Calculated properties

Crystal, Space group, Method, Result
Zn4Se2STe, Pm, rVV10+U, volume of the conventional unit cell (8 atoms) 192.3 Å³
VHfCN, Pmn2_1, r2SCAN+D3(BJ), volume of the unit cell (Z = 2) 85.87 Å³
tetragonal PbTiO3, P4mm, r2SCAN meta-GGA, unit cell volume (5 atoms) 66.24 Å³
La2Se3, P2_1/m, r2SCAN meta-GGA, volume of the unit cell (Z = 2) 306.9 Å³
InLaMgSiO6, I-4, rMS-RPBEl, cell volume V (Z = 2) 216.8 Å³
Al2Mo, Fm-3m, DFT (PBE), cell volume (12 atoms) 225.6 Å³
FeCaF6, Cc, r2SCAN+U, volume of the conventional unit cell 440.6 Å³; number of atoms in the cell 32; volume per atom 13.77 Å³
Mg3Li3Ge2Si, P-62m, DFT (PBE), unit cell volume 157.9 Å³; number of formula units Z 1
SnTaSi2CGe3, Cm, DFT (PBEsol), volume of the unit cell 329.8 Å³; number of atoms in the cell 16; volume per atom 20.62 Å³
Hg2CdSeTe2, P3m1, HSE06 hybrid DFT, cell volume V (6 atoms) 199.3 Å³
CaIrO3, Pnma, r2SCAN meta-GGA, cell volume V (20 atoms) 228.4 Å³; volume per atom 11.42 Å³
B4 MgO, -, r2SCAN meta-GGA, volume of the conventional unit cell 47.16 Å³; number of atoms in the cell 4; volume per atom 11.79 Å³
AgAuP4, Cmmm, r2SCAN meta-GGA, volume of the unit cell 235.6 Å³; number of atoms in the cell 12
MoSeS, P-3m1, rev-vdW-DF2, cell volume 229.5 Å³; number of atoms in the cell 12; volume per atom 19.13 Å³
Sn4Cu4Pt3NiSc4, P-43m, DFT (PBEsol), volume of the conventional unit cell (16 atoms) 261.2 Å³
Zn4Sc3Si2, P-62m, DFT (PBEsol), unit cell volume 144.4 Å³; number of formula units Z 1; volume per atom 16.04 Å³
BaGa2B2O7, R32, r2SCAN meta-GGA, "unit-cell volume (hexagonal axes, Z = 3) 565.8 Å³"
BaCuTeF, P4/nmm, DFT-LDA, cell volume V (Z = 2) 169.4 Å³
Al5Cu, Pmmn, EAM (force field), cell volume V 177.0 Å³; number of formula units Z 2
SnAlCaH, P3m1, PBEsol+D3(BJ), cell volume 75.59 Å³; number of formula units Z 1; volume per atom 18.90 Å³
Al2ZnW, I-4m2, mBEEF, unit cell volume (8 atoms) 114.1 Å³
In2Pd2Au, I4mm, r2SCAN meta-GGA, unit cell volume 185.5 Å³; number of atoms in the cell 10
Al2GaScO6, R3, r2SCAN meta-GGA, "volume of the unit cell (hexagonal axes, Z = 3) 283.2 Å³"
Ti2Ni3Pd3, C222, OFR2, cell volume 209.3 Å³; number of atoms in the cell 16
Ga6CuPd5, Cmmm, r2SCAN meta-GGA, cell volume 345.1 Å³; number of formula units Z 2
Sc3BIn, R-3m, DFT (PBEsol), volume of the conventional unit cell (hexagonal axes) 299.3 Å³; number of atoms in the cell 15; volume per atom 19.95 Å³
MgNaCsSe2, P-4m2, DFT (PBEsol), unit cell volume 159.2 Å³; number of atoms in the cell 5
AlNdO3, R-3c, r2SCAN meta-GGA, volume of the conventional unit cell (hexagonal axes) 317.7 Å³; number of formula units Z 6
BaY2Si6, R-3m, r2SCAN meta-GGA, volume of the conventional unit cell (hexagonal axes) 567.7 Å³; number of atoms in the cell 27
AlZn2KS4, I-42m, r2SCAN meta-GGA, unit cell volume 353.4 Å³; number of formula units Z 2
Zn2CdMg2Te5, I-4m2, HSE06 hybrid DFT, cell volume V 640.7 Å³; number of atoms in the cell 20
YAgSSe, R-3m, r2SCAN+SOC, "unit cell volume (hexagonal axes, Z = 6) 560.2 Å³"